DFT results

With PBEsol, quasi-harmonic to first order, at constant pressure, with the electrons' part, if any, we obtain for filled skutterudite ThPt4Ge12 a heat capacity at constant pressure at 300 K by PBEsol of 415 J/(mol K).

With PBEsol, quasi-harmonic to first order, at constant pressure, with the electrons' part, if any, we obtain for TbMg in Pm-3m a heat capacity at constant pressure at 300 K by PBEsol of 50.2 J/(mol K).

Calculations on CeCo12B6 in R-3m, No. 166 with PBEsol, quasi-harmonic to first order, at constant pressure, with the electrons' part, if any yield a heat capacity at constant pressure at 300 K by PBEsol of 393 J/(mol K).

With PBEsol, quasi-harmonic to first order, at constant pressure, we obtain for HfNb4SnC4 in R3m, No. 160 a heat capacity at constant pressure at 300 K by PBEsol of 196 J/(mol K).

With PBEsol, quasi-harmonic to first order, at constant pressure, with the electrons' part, if any, we obtain for NdIrSi3 in I4mm, No. 107 a heat capacity at constant pressure at 300 K by PBEsol of 114.0 J/(mol K).

Calculations on PrAcI6 in P-6, No. 174 with PBEsol, quasi-harmonic to first order, at constant pressure yield a heat capacity at constant pressure at 300 K by PBEsol of 201.6 J/(mol K).

With PBEsol, quasi-harmonic to first order, at constant pressure, with the electrons' part, if any, we obtain for ErCd2Ga2 in I4/mmm a heat capacity at constant pressure at 300 K by PBEsol of 125.0 J/(mol K).

Calculations on La8Ni4Al4I3 in P-6m2 with PBEsol, quasi-harmonic to first order, at constant pressure yield a heat capacity at constant pressure at 300 K by PBEsol of 471 J/(mol K).

Calculations on AcTaO4 in C2/c, No. 15 with PBEsol, quasi-harmonic to first order, at constant pressure yield a heat capacity at constant pressure at 300 K by PBEsol of 120.0 J/(mol K).

Calculations on CaMg9O10 in Pmmm, No. 47 with PBEsol, quasi-harmonic to first order, at constant pressure yield a heat capacity at constant pressure at 300 K by PBEsol of 394 J/(mol K).

With PBEsol, quasi-harmonic to first order, at constant pressure, we obtain for V2GaC MAX phase a heat capacity at constant pressure at 300 K by PBEsol of 79.6 J/(mol K).

With PBEsol, quasi-harmonic to first order, at constant pressure, we obtain for ordered Ga0.2Al0.8 in Cmcm, No. 63 a heat capacity at constant pressure at 300 K by PBEsol of 24.5 J/(mol K).

Calculations on NaCl-type PaAs with PBEsol, quasi-harmonic to first order, at constant pressure, with the electrons' part, if any yield a heat capacity at constant pressure at 300 K by PBEsol of 50.0 J/(mol K).

With PBEsol, quasi-harmonic to first order, at constant pressure, we obtain for Ti2ZnC in P63/mmc, No. 194 a heat capacity at constant pressure at 300 K by PBEsol of 83.2 J/(mol K).

Calculations on BaSr3 in Pm-3m with PBEsol, quasi-harmonic to first order, at constant pressure, with the electrons' part, if any yield a heat capacity at constant pressure at 300 K by PBEsol of 104.4 J/(mol K).

Calculations on Ga5Si11As4 in P-4m2, No. 115 with PBEsol, quasi-harmonic to first order, at constant pressure, with the electrons' part, if any yield a heat capacity at constant pressure at 300 K by PBEsol of 436 J/(mol K).